Simulation summary

| Crystal | Symmetry | Functional | Minimum Sn–O interatomic distance [angstrom] | Minimum Mg–O interatomic distance [angstrom] |
|---|---|---|---|---|
| MgSnO₃ | I4/mcm, no. 140 | r2SCAN meta-GGA | 1.95 | 2.32 |